compound; space group; system; functional; remark; result
Sr2Au4Sn3Sb; P-4m2; -; DFT (r2SCAN); -; volumetric mass density 9.40 g/cm3
CsHgBiBr3Cl3; P1; -; DFT (r2SCAN); -; "volumetric mass density 4.132 g/cm3; unit cell dimension a 7.282 Å; b lattice parameter 7.317 Å; unit-cell parameter c 7.701 Å; mean distance d_avg of the 6 nearest atoms from the Cs site 3.596 Å"
Mn3N; Pmma; -; DFT (r2SCAN); -; "volumetric mass density 6.09 g/cm3; E_hull (compound itself excluded from the hull) 24 meV per atom; crystal binding energy relative to isolated atoms 3.97 eV/atom; density of states at the Fermi energy 0.44 per eV per atom"
Au2ZrGeNbAsO10; P2_1; spin-paired calculation; DFT (r2SCAN); -; "volumetric mass density 7.57 g/cm3; crystal binding energy relative to isolated atoms 5.23 eV/atom"
amorphous In75Sn25 oxide; -; -; r²SCAN+rVV10; a learned potential made the glass; "gravimetric density 6.809 g/cm3; Young's modulus (Y) 108.158 GPa; avg. CN of cations 5.692; mean nearest-neighbour bond distance 2.134 Å; formation energy E_f -1.767 eV/atom"
CuCrTeO6; Pnn2; -; DFT (r2SCAN); -; "volumetric mass density 6.09 g/cm3; E_hull (compound itself excluded from the hull) 19 meV per atom; crystal binding energy relative to isolated atoms 4.31 eV/atom"
ordered Mg0.6Hg0.4Se; C2; -; r²SCAN+rVV10; -; "volumetric mass density 5.32 g/cm3; E_hull (compound itself excluded from the hull) 34 meV per atom; crystal binding energy relative to isolated atoms 3.00 eV/atom"
glassy FeWMnB (atomic ratio Fe:W:Mn:B = 45:14:12:29); -; -; DFT (r2SCAN); a learned potential made the glass; "gravimetric density 9.411 g/cm3; average CN 11.841; mean nearest-neighbour bond distance 2.472 Å; formation energy E_f 0.047 eV/atom"
NaGaSe2; I-42d; -; DFT (r2SCAN); -; "volumetric mass density 3.940 g/cm3; mean nearest-neighbour distance 2.531 Å; unit cell dimension a 6.635 Å; unit-cell parameter c 9.599 Å; mean distance d_avg of the 4 nearest atoms from the Na site 2.896 Å"
Be15HgGe16P32; P-4; -; hybrid DFT (HSE06); -; "volumetric mass density 3.65 g/cm3; E_hull (compound itself excluded from the hull) 10 meV per atom"
Zr8Ge7WO32; I-4; -; hybrid DFT (HSE06); -; "volumetric mass density 6.38 g/cm3; E_hull (compound itself excluded from the hull) 37 meV per atom"
MgHgSi2As4; Aem2; -; DFT (PBEsol); -; "volumetric mass density 5.075 g/cm3; mean nearest-neighbour distance 2.396 Å; unit cell dimension a 8.297 Å; b lattice parameter 8.153 Å; unit-cell parameter c 11.24 Å"